HSE06 + SOC predicts that In0.625Al0.375As0.625Sb0.375/GaSb on GaSb(001) has a conduction-band offset (GaSb minus In0.625Al0.375As0.625Sb0.375) of 0.304 eV, a valence-band offset (In0.625Al0.375As0.625Sb0.375 minus GaSb) of -0.490 eV, a computed Eg(In0.625Al0.375As0.625Sb0.375) of 0.775 eV and a computed Eg(GaSb) of 0.589 eV.
DFT-r2SCAN gives Pd4Pt3Ga [No. 12] an absorption cross section per unit volume of a small sphere in water from 400 to 700 nm of 15 μm²/μm³ and an absorption cross section per unit volume of a small sphere in water from 700 to 1350 nm of 3.2 μm²/μm³.
DFT-PBEsol predicts that a gallium-for-mercury substitution (Ga_Hg) (site 1 of 2) in Hg2GeSiAs4 [No. 82] (1/8 substitution) (remark: doubtful) has a substitution energy E_sub of -0.26 eV.
r2SCAN+rVV10 predicts that RbNaPuBr6 [No. 163] has a computed minimum vertical gap between the valence and conduction bands of 1.06 eV and a computed Eg^SOC of 1.05 eV.